Calculated properties

crystal	symmetry	case	method	remark	result
PtCoFeTa	Pmmm	-	DFT (r2SCAN)	-	reflectance (450 nm) 59 %; reflectance (550 nm) 62 %; reflectance (633 nm) 59 %; reflectance (650 nm) 59 %
Zn2CdS2Te	Imm2	-	DFT (r2SCAN)	without LO-TO splitting	highest zone-center phonon 294 cm⁻¹
Ge3Se2S	C2/m	-	DFT (r2SCAN)	has imaginary modes; without LO-TO splitting	highest zone-center phonon 187 cm⁻¹
Ga2Ti4VTa	I4/mmm	-2% biaxial strain in the (001) plane	DFT (PBEsol)	-	magnetic moment 0.1 μB per atom
Ag3Na2RbAs2	R-3m	-	r2SCAN+rVV10	-	electrons per atom (filled shells, As 4p) 4.4; band centre from the valence band top (filled shells, As 4p) -1.92 eV
CaAu2Ga5	C2/m	-	DFT (r2SCAN)	-	mean Bader basin volume (Ca) 14.6 Å³; mean Bader basin volume (Au) 25.8 Å³; mean Bader basin volume (Ga) 17.5 Å³
Ti8NiSn2	Cm	-	DFT (r2SCAN)	-	states at the Fermi level per eV per atom of its element (Ti 3d) 0.54; states at the Fermi level per eV per atom of its element (Ni 3d) 0.28; states at the Fermi level per eV per atom of its element (Sn 5s) 0.011; states at the Fermi level per eV per atom of its element (Sn 5p) 0.090
AuScY	I4mm	-	hybrid DFT (HSE06)	-	formation energy -0.6 eV per atom